{"formula": "Pr2TeF4", "sg": "#166", "xc": "r2SCAN+rVV10", "formation energy per atom [eV atom⁻¹]": -3.85}
{"formula": "Sr4ScTi3O12", "sg": "#229", "xc": "HSE06", "max abs(m) in O atomic spheres [Bohr magnetons]": 0.11}
{"formula": "Zn(N3)2", "sg": "#14", "xc": "r2SCAN+rVV10", "magnetization M [μB/atom]": 0.00}
{"formula": "half-Heusler LiMgSb", "xc": "r2SCAN", "formation energy per atom [eV atom⁻¹]": -0.70}
{"formula": "Ca2ScMoO6", "sg": "#14", "xc": "r2SCAN+U", "shear modulus [GPa]": 86.4, "Young's modulus E [GPa]": 221, "lateral contraction ratio ν": 0.28, "mass per unit volume [g/cm3]": 4.37, "K [GPa]": 164, "universal anisotropy index A^U": 0.11}
{"formula": "Ni2TiAl", "sg": "Fm-3m", "xc": "revPBE", "formation energy per atom [eV atom⁻¹]": -0.61}
{"formula": "SrCaYBiO6", "sg": "#2", "case": "T = 300 K", "xc": "r2SCAN", "median free path of the heat carriers [nm]": 26, "median vg of heat-carrying phonons [km s⁻¹]": 3.0, "thermal-conductivity-weighted median phonon lifetime [ps]": 6.5}
{"formula": "Ra3In2O5Br2", "sg": "#139", "xc": "r2SCAN shifted to the HSE06 gap", "refractive index in the long-wavelength limit": 1.99, "ε_inf": 3.95, "refractive index at 589 nm": 2.05, "optical birefringence (λ → ∞)": 0.028, "double refraction for 589 nm light": 0.034, "photon energy at which the direct absorption coefficient reaches 1 μm⁻¹ [eV]": 3.03}